First-principles data

| Crystal | Space group | System | Functional | Result |
|---|---|---|---|---|
| Cu$_2$Nb$_8$O$_{21}$ (110) | C2/m, monoclinic | terminated by O over O and CuNb, from the bulk band edges | HSE06 | conduction band minimum below the vacuum level 4.39 eV |
| NASICON-type MnTi$_4$(PO$_4$)$_6$ | - | - | r2SCAN+U and HSE06 | high-frequency dielectric constant ε$_∞$ 3.30; ionic contribution to the dielectric constant 8.98; refractive index 1.82; Δn 0.021; reflectance in the transparent region below the gap 0.084; α$_{el}$ 46.3 Å³ per formula unit |